Calculated properties

We ran r2SCAN on calcium tetrafluoroberyllate (I4₁/a) and found that its cell volume V (Z = 4) is 259.4 Å³.

We ran r2SCAN+U on AlMoO₉P₂ (I4cm) and found that its cell volume V (Z = 4) is 686.4 Å³.

When CoPt₂Mn (I4/mmm) is calculated with SevenNet-l3i5 (machine-learned potential) (remark: not the ground state), the cell volume V (Z = 2) is 111.5 Å³.

We ran PBEsol on Mo₃FeV₄ (Fmmm) and found that its cell volume V (Z = 4) is 429.4 Å³.

When CeNa₂N₂ (P3̄m1) is calculated with PBEsol, the cell volume V (Z = 1) is 76.32 Å³.

We ran r2SCAN on RuPbTeO₆ (P312) and found that its cell volume V is 128.4 Å³, its number of formula units Z is 1 and its volume per atom is 14.27 Å³.

When chalcopyrite copper indium disulfide (I4̄2d) is calculated with r2SCAN+D4, the cell volume V is 335.4 Å³, the number of formula units Z is 4 and the volume per atom is 20.96 Å³.

We ran PET-OMat-S (machine-learned potential) on W₃Ta (P4/mmm) and found that its cell volume V (Z = 1) is 66.43 Å³.